Task: estimate the r²SCAN result for Sc₄CoAg₃ (P4/mmm).
Answer: minimum scandium–cobalt bond distance d_min 2.78 angstrom and minimum scandium–silver bond distance d_min 2.94 angstrom

Q: What does r²SCAN give for AcPuO₅H (C2/c)?
A: The minimum oxygen–hydrogen bond distance d_min is 1.21 angstrom, the minimum plutonium–oxygen bond distance d_min is 1.94 angstrom and the minimum actinium–oxygen bond distance d_min is 2.44 angstrom.

Q: What does r²SCAN give for Bi₂CuScS₅ (Cmc2₁)?
A: The minimum copper–sulfur bond distance d_min is 2.27 angstrom, the minimum scandium–sulfur bond distance d_min is 2.56 angstrom and the minimum bismuth–sulfur bond distance d_min is 2.59 angstrom.

Task: estimate the r²SCAN result for ordered CoGa₀.₅Al₀.₅ (Fm3̄m).
Answer: minimum cobalt–aluminum bond distance d_min 2.46 angstrom and minimum cobalt–gallium bond distance d_min 2.46 angstrom